Calculated properties

According to r2SCAN, sodium palladium indium oxide (Na$_{2}$PdIn$_{2}$O$_{6}$) (C2/m) has an electron effective mass of 3.70 mₑ.
According to optPBE-vdW, Ga$_{3}$InS$_{4}$Te$_{2}$ (Cm) has an electron effective mass of 0.23 mₑ.
At the r2SCAN level, Li$_{3}$IO$_{4}$ (Pmn2$_{1}$) shows an electron effective mass of 1.50 mₑ.
At the r2SCAN+rVV10 level, strontium nitride iodide (P6$_{3}$/mmc) shows an electron effective mass of 0.65 mₑ.
At the r2SCAN level, Cs2AlH3F2 (Amm2) shows an electron effective mass of 0.72 mₑ.
According to PBEsol, RbNaZrF6 (P312) has an electron effective mass of 1.03 mₑ.
At the r2SCAN+U level, Ce2Th3O9 (I-4m2) shows an electron effective mass of 1.70 mₑ.
According to r2SCAN, barium scandium americium oxide (Ba$_{3}$Sc$_{2}$AmO$_{9}$) (P$\bar{3}$m1) has an electron effective mass of 8.80 mₑ.
At the PBEsol level, strontium manganese fluoride (SrMnF$_{6}$) (R$\bar{3}$m) shows an electron effective mass of 4.60 mₑ.
At the r2SCAN level, ruthenium iridium fluoride (RuIrF$_{6}$) (R$\bar{3}$) shows an electron effective mass of 7.80 mₑ.
At the r2SCAN level, lithium tantalate (P2$_{1}$3) shows an electron effective mass of 3.10 mₑ.
According to r2SCAN, lanthanum tungsten oxide (La$_{2}$WO$_{6}$) (P2$_{1}$2$_{1}$2$_{1}$) has an electron effective mass of 3.30 mₑ.
According to r2SCAN+rVV10, ReBrCl$_{6}$ (C2/c) has an electron effective mass of 8.10 mₑ.
At the LDA level, SrPdF6 (Fm-3m) (remark: doubtful) shows an electron effective mass of 1.44 mₑ.
At the PBEsol level, rubidium strontium tin sulfide (Rb$_{2}$SrSn$_{2}$S$_{4}$) (C2/m) (biaxial ε$_{∥}$ = +2%, (001) plane) shows an electron effective mass of 0.41 mₑ.
According to HSE06, rubidium rhodium sulfide (RbRhS$_{2}$) (R3m) has an electron effective mass of 0.42 mₑ.
At the r2SCAN level, HgAg$_{2}$SiSe$_{2}$S$_{2}$ (Fmm2) shows an electron effective mass of 0.15 mₑ.
At the r2SCAN level, cesium iron aluminum hydride (CsFeAlH$_{6}$) (P312) shows an electron effective mass of 1.10 mₑ.
At the r2SCAN+rVV10 level, Cd$_{2}$Fr$_{2}$Te$_{2}$S (C2/m) shows an electron effective mass of 0.23 mₑ.
According to PBEsol, CuGaTeSe (Cc) (remark: doubtful: the gap is so narrow that the bands may be inverted) has an electron effective mass of 0.03 mₑ.
At the BEEF-vdW level, Rb$_{3}$SbTe$_{4}$ (I$\bar{4}$3m) shows an electron effective mass of 0.57 mₑ.
According to r2SCAN, strontium copper sulfide (Sr$_{2}$Cu$_{2}$S$_{3}$) (C2/m) has an electron effective mass of 0.34 mₑ.
At the HSE06+D3 level, LaFCl$_{2}$ (R3m) (under 2 GPa) shows an electron effective mass of 1.03 mₑ.
According to WC, strontium lanthanum gallate (I4mm) (lattice parameters set to SrLaAlO$_{4}$ values) has an electron effective mass of 0.64 mₑ.